First-principles data

InHgBi2P2 [Pm]; HSE06; lowest zone-centre optic mode frequency (negative when imaginary): 48.54 cm⁻¹
orthorhombic SnSi₃ [Pmmn], -0.75% isotropic strain within the (010) plane; HSE06; lowest zone-centre optic mode frequency (negative when imaginary): 75.83 cm⁻¹
orthorhombic B₅N₃As₂ [Imm2]; PET-MAD-S 1.6 (machine-learned potential); lowest zone-centre optic mode frequency (negative when imaginary): 189.4 cm⁻¹
rhombohedral AlIn₃Sb₄ [R3m]; GGA-PBEsol; lowest zone-centre optic mode frequency (negative when imaginary): 28.13 cm⁻¹
cubic ZnMg₃O [Pm-3m]; SevenNet-0 (machine-learned potential); lowest zone-centre optic mode frequency (negative when imaginary): 79.40 cm⁻¹
hexagonal Ni₂W [P6/mmm]; EAM (force field); lowest zone-centre optic mode frequency (negative when imaginary): 34.01 cm⁻¹
trigonal ReVP₂ [P-3m1]; r²SCAN; lowest zone-centre optic mode frequency (negative when imaginary): 171.2 cm⁻¹
MoTa2W3 [P2/m]; MACE-MPA-0 (machine-learned potential); lowest zone-centre optic mode frequency (negative when imaginary): 103.3 cm⁻¹
monoclinic HgCu₂SiSeTe₃ [Cm], uniaxial strain ∥ [100]: -2.4%; r²SCAN; lowest zone-centre optic mode frequency (negative when imaginary): 34.30 cm⁻¹
Pt3Ir3GeSi2 [P-62m]; PET-OMAD-S (machine-learned potential); lowest zone-centre optic mode frequency (negative when imaginary): -71.84 cm⁻¹
K2PdSe2 [Immm]; r²SCAN; lowest zone-centre optic mode frequency (negative when imaginary): 66.97 cm⁻¹; mean electronic dielectric constant ε∞: 5.876; polarization-averaged long-wavelength refractive index: 2.424
In2Sn [C2/m]; HSE06 (remark: doubtful: it relaxed to a cell whose proportions differ from the given one's by over 8%); lowest zone-centre optic mode frequency (negative when imaginary): 35.01 cm⁻¹